Simulation summary

According to HSE06, the (100) surface of Na2LiBe2F7 (P-421m) (ending in LiF over F, from the bulk band edges) has a surface electron affinity χ of 0.8 eV. At the HSE06 with spin–orbit coupling level, free carriers (electrons) in LaMoO6Sc (P312, No. 149) shows a thermopower at 300 K for a doping level of 1e+18 cm⁻³ of -639 μV K⁻¹, a thermopower at 300 K for a doping level of 1e+19 cm⁻³ of -442 μV K⁻¹, a thermopower at 300 K for a doping level of 1e+20 cm⁻³ of -252 μV K⁻¹ and a thermopower at 300 K for a doping level of 1e+21 cm⁻³ of -108 μV K⁻¹. According to a test of r²SCAN's magnetic order (no splitting calculated), iron orthosilicate (I-42d, No. 122) (remark: not an altermagnet) has an average altermagnetic splitting ⟨ΔE⟩ from HSE06 of 0.000 eV. According to r2SCAN, HfSiZn2 (P4/mmm, No. 123) has a ⟨ε2^inter⟩ (800–2500 nm) of 16.